Calculated properties

HSE run on CoY4Se2S in P2/m, #10 finished: calculated electronic band gap = 0.0 eV
HSE run on tetragonal RhTi, biaxially strained by +2% in the (001) plane finished: calculated electronic band gap = 0.0 eV [experiment: unstrained RhTi (phase not stated): band gap 0 eV (a metal, no gap)]
M06-HF run on CH4N2Te in P2_1/c, #14 finished: calculated electronic band gap = 9.1 eV
DFT-LDA run on MgBa2O2Cl2 in C2/m, #12 finished: calculated electronic band gap = 3.5 eV